First-principles data

Compound, Symmetry, System, Theory, Remark, Energy of substitution [eV]
thortveitite-type YDS, -, "substitutional Re impurity at the Si site, 1 in 6", DFT (PBEsol), -, 7.35
zirconium triselenide, P21/m, "substitutional W impurity at the Zr site, 1 in 12", SCAN+rVV10, "doubtful: the k-mesh, or the interpolation on it, may be too coarse", 4.47